Simulation summary

Within r2SCAN+rVV10 with HSE06 band edges, Sn vacancy in ZrSnS3 (space group Pnma) (in the growth that favours it most) (remark: further charges may be stable) is found to have a formation energy with Fermi level in mid gap of 1.24 eV. Within r2SCAN+rVV10 with HSE06 band edges, substitutional nitrogen on the sulfur site (N_S) in zirconium trisulfide (ZrS3) (space group P21/m) (lattice site 2e (0.63, 0.25, 0.83), growth environment where the defect forms most readily) is found to have a formation energy with Fermi level in mid gap of 2.51 eV. Within r2SCAN with HSE06 band edges, silver on the zinc site (Ag_Zn) in silver zinc tin sulfide (Ag2ZnSnS4) (space group I-4) (at the allowed chemical potentials that minimize its formation energy) (remark: further charges may be stable) is found to have a formation energy with Fermi level in mid gap of 0.30 eV. Hydrogen in an interstitial position (H_i) in Cu2MgS4Ti (space group I-42m) (at the allowed chemical potentials that minimize its formation energy) was studied in r2SCAN with HSE06 band edges, where its formation energy with Fermi level in mid gap equals 1.49 eV.